Formula; Symmetry; Case; Functional; Lowest optical phonon at the zone centre (negative if imaginary) [cm⁻¹]
antiperovskite tetramanganese nitride; Pm-3m; P = 12 GPa; DFT (r2SCAN); 144.6
chalcopyrite zinc germanium arsenide; -; ε = -3% along [100], all other strain components zero; DFT (PBEsol); 62.29